crystal; symmetry; functional; result
RbScF₄; Cmcm, #63; r²SCAN; "energy above hull 8 meV/atom; cohesive energy 5.27 eV/atom; density 3.22 g/cm³"
La₄ZnAg₅; Amm2, #38; GGA-PBEsol; lowest optical phonon at the zone centre (negative if imaginary) 29.90 cm⁻¹